Simulation summary

MnAu4Te4 (space group I-42m) by DFT-HSE06 (remark: another spin order may be lower) → magnetic moment per formula unit 4.08 μB
ZnLi2O2 (space group Fdd2) by DFT-HSE06 → net magnetic moment 0.00 μB per formula unit
PtCoBaO4 (space group P2_1/m) by r2SCAN+U → magnetic moment per formula unit 0.00 μB
Ti5Ge4N3 (space group R-3m) by DFT-r2SCAN → total magnetic moment per formula unit 0.00 μB
Fe2PdMn (space group P3m1) by DFT-PBEsol (remark: not the ground state; doubtful) → net moment 1.95 μB/formula unit
murdochite-type MnMg6O8 by DFT-HSE06 → net magnetic moment 0.00 μB per formula unit
TiLiCs2Cl6 (space group P-3m1) by DFT-HSE06 (remark: another spin order may be lower) → net magnetic moment 1.0 μB/formula unit
SnCuTh (space group Imm2) by DFT-r2SCAN → total spin moment 0.00 μB/formula unit
FeHfSb (space group Pnma) by DFT-r2SCAN → net moment per formula unit 0.00 μB
LaNi2O5N (space group P2_1) by r2SCAN+U → magnetic moment 0.00 μB per formula unit
WVSe3Te (space group P3m1) by SCAN (remark: another spin order may be lower) → net moment 1.0 μB/formula unit
La5K7H2O10 (space group R-3m) by DFT-r2SCAN → total magnetic moment 0.00 μB/formula unit
Zn2Ca (space group I4_1/amd) by DFT-PBE → magnetic moment per formula unit 0.00 μB
AlB2-type magnesium diboride by DFT-r2SCAN → magnetic moment 0.00 μB/formula unit
orthorhombic iron disilicide by r2SCANh → magnetic moment per formula unit 0.00 μB
IrGd2Te (space group P2_1/m) by r2SCAN+rVV10 (remark: the magnetic order is undecided) → net moment per formula unit 0.00 μB
Y4BS3 (space group Cmmm) by DFT-PBEsol → net magnetic moment 0.00 μB per formula unit
MgGa2Ge2O8 (space group P-3) by DFT-r2SCAN → net moment per formula unit 0.00 μB
IrLiP (space group P4/nmm) by r2SCAN+rVV10 → M_tot per f.u. 0.00 μ_B
Ga2MgGeN4 (space group I-42m) by DFT (LDA) → magnetic moment per formula unit 0.00 μB
HfCo7 (space group P-6m2) by DFT-r2SCAN (remark: another spin order may be lower) → total magnetic moment 9.85 μB/formula unit
Cu2SrBS4 (space group I-42m) by DFT-r2SCAN → M_tot per f.u. 0.41 μ_B
CuGa2O4 (space group Pmma) by r2SCAN+U (remark: the magnetic order is undecided) → magnetic moment 1.00 μB/formula unit
Mn2CaI6 (space group P-31m) by r2SCAN+U+rVV10 → magnetic moment 0.00 μB per formula unit